Computed values

We ran HSEsol+SOC on AlRh₃ (Pm3̄m) and found that its cell volume V (4 atoms) is 52.92 Å³.

When BeGeLi₂O₄ (Pc) is calculated with r2SCAN, the cell volume V is 149.1 Å³, the number of atoms in the cell is 16 and the volume per atom is 9.320 Å³.

We ran PBE+D4 on wurtzite indium arsenide and found that its cell volume V (4 atoms) is 114.1 Å³.

When ScAsO₄ (scandium arsenate) (I4̄) is calculated with CHGNet 0.3.0 (machine-learned potential), the cell volume V is 264.9 Å³, the number of formula units Z is 2 and the volume per atom is 22.07 Å³.

We ran PBEsol on Ir₄Mn (I4/m) (remark: not the ground state) and found that its cell volume V (Z = 2) is 135.1 Å³.

We ran PET-OMat-S (machine-learned potential) on C₂GaGeRe₄Y₂ (Amm2) and found that its cell volume V is 325.9 Å³ and its number of atoms in the cell is 20.

We ran SCAN on cubic zirconium carbide and found that its cell volume V (8 atoms) is 104.2 Å³ and its volume per atom is 13.03 Å³.

We ran r2SCAN on Ba₂BrPb₂SbSe₂ (I4/mmm) and found that its cell volume V (16 atoms) is 578.0 Å³.

When Nb6BeSn (Pm-3) is calculated with r2SCAN, the cell volume V (8 atoms) is 139.4 Å³.

When As₃Li₄Ta (Ibca) is calculated with r2SCAN, the cell volume V (64 atoms) is 1302 Å³.

When CoRu₇W₂ (P3m1) is calculated with HSEsol, the cell volume V is 134.2 Å³ and the number of formula units Z is 1.

When SiO₂ (silica) (P2/m) is calculated with r²SCAN+rVV10, the cell volume V is 706.1 Å³, the number of atoms in the cell is 48 and the volume per atom is 14.71 Å³.